DFT results

crystal & symmetry & functional & remark & result \\
\hline
trigonal ZrTeSe & P-3m1 & rev-vdW-DF2 & - & unit cell volume 331.6 Å³; number of formula units Z 4 \\
monoclinic Pb₂Cl₃F & Cc & HSE06 & - & cell volume V (24 atoms) 678.5 Å³ \\
W2C & P-31m & PBEsol & - & conventional cell volume 111.3 Å³; number of formula units Z 3 \\
monoclinic YGa₂Si₂ & C2/m & PBEsol & doubtful & volume of the conventional unit cell 184.8 Å³; number of atoms in the cell 10 \\
orthorhombic S (sulfur) & Cmcm & rVV10 & - & unit-cell volume 193.1 Å³; number of atoms in the cell 8 \\
GeSi7 & P-4m2 & GFN1-xTB (tight binding) & - & unit cell volume 178.0 Å³; number of formula units Z 1; volume per atom 22.25 Å³ \\
MgCrVO5 & C2/c & PBE+U & - & unit cell volume 363.8 Å³; number of formula units Z 4; volume per atom 11.37 Å³ \\
cubic Ni₃PtAl₈ & Pm-3m & r2SCAN & - & unit cell volume 186.0 Å³; number of atoms in the cell 12 \\